Computed values

## CrCo2GaC (space group P4/mmm, no. 123)
r²SCAN results
cell volume per atom: 10.8 Å³/atom

## LiCe2CuO2Se2 (space group P-4m2, no. 115)
r²SCAN results
cell volume per atom: 18.0 Å³/atom